Computed values

chalcopyrite CuInSe2 (I-42d) by DFT (PBE) → unit-cell volume 405.0 Å³, number of formula units Z 4
monoclinic Ba3InN (C2/m, monoclinic) by r2SCAN meta-GGA → unit-cell volume (Z = 4) 725.4 Å³, volume per atom 36.27 Å³
trigonal SmFeN2 (P3121, trigonal) by r2SCAN meta-GGA → unit-cell volume 166.4 Å³, number of atoms in the cell 12
rhombohedral Li3CuCl6 (R3, rhombohedral) by DFT (PBEsol) → unit-cell volume (hexagonal axes, Z = 3) 551.5 Å³, volume per atom 18.38 Å³